Simulation summary

Crystal; Space group; System; Theory; Remark; Result; measured
vanadium oxide (V2O5); P21/c, No. 14; hole carriers; HSE06 with spin–orbit coupling; The holes are so heavy that they may hop rather than move in bands, which the calculation assumes; "thermoelectric power at 300 K and a carrier density of 1e+18 cm⁻³ 774 μV K⁻¹; thermoelectric power at 300 K and a carrier density of 1e+19 cm⁻³ 576 μV K⁻¹; thermoelectric power at 300 K and a carrier density of 1e+20 cm⁻³ 378 μV K⁻¹; thermoelectric power at 300 K and a carrier density of 1e+21 cm⁻³ 187 μV K⁻¹"; -
RbTeF5; Pnma, No. 62; -; r2SCAN shifted to the HSE06 gap; -; "refractive index na at 589 nm 1.49; refractive index along the b axis at 589 nm 1.58; c-axis refractive index at 589 nm 1.57"; -
intermetallic Sc4Ru3Al; Im-3m, No. 229; -; DFT (r2SCAN); -; total magnetic moment per atom 0.00 μ_B/atom; -
C18H13FO2; P21, No. 4; -; r2SCAN+rVV10; -; "average Bader charge of C 0.09 e; average Bader charge of H 0.11 e; average Bader charge of O -1.22 e; average Bader charge of F -0.70 e"; -
delafossite PdCoO2; R-3m, No. 166; Ru_Pd center, 1 in 7; hybrid DFT (HSE06); -; "D(E) averaged from about 0.4 eV below to about 0.4 eV above EF 0.101 states/eV per atom; spin polarization around the Fermi energy -12.09 %; cell spin magnetic moment 1.901 μ_B"; -
La2Te4O11; C2/c; -; DFT (r2SCAN); -; "energy above the hull (EAH) 0.0 meV atom⁻¹; cohesive energy per atom 4.81 eV/atom; density ρ 5.86 g/cm³; heat of formation with spin-orbit effects included -1.967 eV/atom"; formation enthalpy -3116.5 kJ/mol, or -1.9 eV/atom (298.15 K, solution calorimetry)
BeVF4; Cmcm; -; r2SCAN+U; -; "antiferromagnetic-to-paramagnetic transition temperature 10 K; mean-field critical temperature 47 K; ΘCW -48 K; width of the magnon spectrum 8.2 meV; maximum spin wave speed c_max 4.0 km s⁻¹; smallest spin wave velocity 0.30 km s⁻¹"; -
intermetallic Ta8W; I4/mmm, No. 139; -; DFT (r2SCAN); -; "plasma frequency ωp 6.9 eV; root-mean-square Fermi velocity 0.55 ×10⁶ m/s; density of states at the Fermi level for both spins 1.07 per eV per atom; Eliashberg coupling constant λ 0.81; transport electron-phonon coupling constant 0.75; median phonon energy weighted by α_tr²F(ω)/ω 14 meV"; -
Sc5CoPd4; P4/mmm; -; r2SCAN with spin–orbit coupling; -; "anisotropy constant K -0.013 MJ/m³; E_MCA -0.015 meV per magnetic atom"; -
MgHfN2; Pnma; -; PET-OMat-S (machine-learned potential); -; V/N 13.2 Å3/atom; -
film of cubic ZnSe(110) on cubic ZnS(110); -; -; r2SCAN+rVV10 with dielectric-dependent hybrid r2SCAN band edges; -; valence-band offset (ZnSe minus ZnS) 0.75 eV; -
intermetallic YZr3Al8; P3m1, No. 156; -; DFT (r2SCAN); -; "yttrium electric field gradient (Vzz) -2.60 ×10²¹ V/m²; asymmetry parameter of the electric field gradient at Y 0.00"; -
intermetallic LiMgPb2; P4/mmm, No. 123; -; DFT (r2SCAN); -; "visible transmittance T_vis at a film thickness of 10 nm 48 %; hyperbolic bandwidth 0.00 eV; avg. Im ε_inter for λ from 800 to 2500 nm 25"; -
intermetallic BaCa3; Fm-3m, No. 225; -; DFT (r2SCAN); -; "shear modulus G 8.8 GPa; Young's modulus (Y) 22.0 GPa; Poisson's ratio ν 0.24; density ρ 2.25 g/cm³; bulk modulus −V(∂P/∂V) 14.3 GPa; AU 2.2"; -
intermetallic SrIn2Sn3; C2/c, No. 15; -; DFT (r2SCAN); -; formation energy -0.22 eV/atom; -
thallium tin sulfide (Tl4SnS3); P21/c, No. 14; -; r2SCAN+rVV10; -; bulk modulus K 25 GPa; -
bismuth copper sulfide (BiCu6S6); Cm, No. 8; -; DFT (r2SCAN); -; "bismuth electric field gradient (Vzz) 8.18 ×10²¹ V/m²; asymmetry parameter of the electric field gradient at Bi 0.61; magnitude of the Bi quadrupole coupling constant 83.4 MHz; highest NQR transition frequency for Bi 13.5 MHz"; -
Ca2MgAsP; Cmc21; holes; HSE06 with spin–orbit coupling; -; maximum PF/τ at 300 K with a Seebeck coefficient of at least 100 μV/K in magnitude 7.4 ×10¹⁰ W/(m K² s); -
La2GeAt2; R-3m, No. 166; -; r2SCAN+rVV10; -; "magnitude of the Ge quadrupole coupling constant 2.16 MHz; highest NQR transition frequency for Ge 0.360 MHz; astatine electric field gradient (Vzz) 6.14 ×10²¹ V/m²; asymmetry parameter of the electric field gradient at At 0.00"; -
scandium palladium antimonide (ScPd2Sb); Pmmn, No. 59; -; DFT (r2SCAN); -; "400–700 nm absorption cross section per volume of a sphere in water in the small-particle limit 14 μm²/μm³; 700–1350 nm absorption cross section per volume of a sphere in water in the small-particle limit 3.7 μm²/μm³"; -
yttrium cobalt germanide (YCoGe2); Cmcm, No. 63; -; DFT (PBEsol); -; V/N 17.2 Å3/atom; -
intermetallic LaTiTaIr2; I-4m2, No. 119; -; DFT (r2SCAN); -; formation energy -0.80 eV/atom; -
TiNbC; Cm; -; hybrid DFT (HSE06); doubtful: the cell and its end members may not have kept one structure; energy of mixing ΔE_mix (reference states: Nb2C and Ti2C, both in space group P-3m1) 4.457 meV atom⁻¹; -
Li14P2O3N6; P-3, No. 147; electrons in the conduction band; HSE06 with spin–orbit coupling; -; "thermoelectric power at 900 K and a carrier density of 1e+18 cm⁻³ -710 μV K⁻¹; thermoelectric power at 900 K and a carrier density of 1e+19 cm⁻³ -512 μV K⁻¹; thermoelectric power at 900 K and a carrier density of 1e+20 cm⁻³ -318 μV K⁻¹; thermoelectric power at 900 K and a carrier density of 1e+21 cm⁻³ -143 μV K⁻¹"; -
L12 ScRh3; -; -; DFT (r2SCAN); -; "Eliashberg coupling constant λ 0.44; share of the total EPC constant due to the three lowest-frequency phonon branches 29 %; Tc 0.64 K; Tc^aniso 0.90 K; Tc^McMillan 0.72 K; critical temperature Tc estimated with the Allen–Dynes equation 0.73 K"; -
yttrium nickel rhodium phosphide (Y2Ni3RhP4); P-4m2, No. 115; -; DFT (r2SCAN); -; total magnetic moment per atom 0.04 μ_B/atom; -
strontium rhodium copper arsenide (Sr2RhCu3As4); P-4m2, No. 115; -; DFT (r2SCAN); -; "400–700 nm absorption cross section per volume of a sphere in water in the small-particle limit 25 μm²/μm³; 700–1350 nm absorption cross section per volume of a sphere in water in the small-particle limit 6.6 μm²/μm³"; -
lead molybdenum fluoride (PbMoF6); P312, No. 149; -; DFT-LDA; -; "largest atomic spin magnetic moment 1.580 μ_B; energy relative to the R-3m phase 51.06 meV atom⁻¹"; -
La3CuO2S3; Pnma, No. 62; F_S center, site 4c at 0.09 0.25 0.43, in the growth that favours it most; r2SCAN with HSE06 band edges; further charges may be stable; formation energy in the 0 charge state with the Fermi level at the valence band maximum 1.91 eV; -
Co2PdSn4; R-3m; -; DFT (r2SCAN); -; product of resistivity and electron mean free path along the least favourable axis 29.1 ×10⁻¹⁶ Ω m²; -
La4Sb2AsTe; P2/m, No. 10; -; r2SCAN+rVV10; -; bulk modulus K 62 GPa; -
barium magnesium gallium phosphide (Ba2MgGa2P4); C2/m, No. 12; K_Ba center; hybrid DFT (HSE06); -; "E(+1/-1) - E_VBM 0.59 eV; E_CBM - E(+1/-1) 0.33 eV"; -